Simulation summary

Formula & Symmetry & Case & Theory & Remark & Result \\
\hline
K8O3I2 & C2/m, no. 12 & - & r2SCAN+rVV10 & - & per-atom electron population of the occupied K(3p) states 6.0; occupied K 3p band center relative to the valence band maximum -13.54 eV; per-atom electron population of the occupied O(2p) states 5.4; occupied O 2p band center relative to the valence band maximum -0.24 eV; per-atom electron population of the occupied I(5p) states 5.7; occupied I 5p band center relative to the valence band maximum -3.23 eV \\
NiCrBaAs2 & I-4m2, no. 119 & - & r2SCAN & doubtful & frequency of the lowest Γ-point optical mode (negative values denote imaginary frequencies) 83.34 1/cm \\
BeAs2 & I4122 & - & r2SCAN & - & largest principal effective mass of holes 0.26 m₀; splitting between the top two valence bands at the VBM 1.18 eV; smallest separation ΔE_min to the next band for near-edge hole states 0.89 eV; magnitude of the exchange splitting of the valence band edge 0.00 eV \\
Al2Cu6Ca3 & Im-3m, no. 229 & - & r2SCAN & - & volume-normalized absorption cross section of a small nanosphere in water (400–700 nm) 28 μm²/μm³; volume-normalized absorption cross section of a small nanosphere in water (700–1350 nm) 5.0 μm²/μm³ \\
PuPbO5 & C2/c, no. 15 & - & HSE06 & - & calculated minimum direct energy gap 1.89 eV; calculated band gap in the presence of spin-orbit coupling 1.77 eV \\
Rb2Th(BO3)2 & R-3m & - & r2SCAN & - & average Bader volume of Rb 24.1 Å3; average Bader volume of Th 18.3 Å3; average Bader volume of B 1.7 Å3; average Bader volume of O 17.0 Å3 \\
rock-salt neodymium monoselenide & - & - & r2SCAN+rVV10 & - & bulk modulus K 83 GPa \\
HfBaN2 & P4/nmm, no. 129 & substitutional S impurity at the N site, 2c site (0.25, 0.25, 0.68), most favorable growth conditions for this defect & r2SCAN with HSE06 band edges & further charges may be stable & E_f(q = 0, E_F = E_VBM) 2.05 eV \\